Simulation summary

When Au (space group R-3m) is calculated with WC, the volume of the unit cell (hexagonal axes, 9 atoms) is 154.1 Å³.
We ran DFT (r2SCAN) on HfZrO4 (space group Pmmn) and found that its unit cell volume (12 atoms) is 133.4 Å³.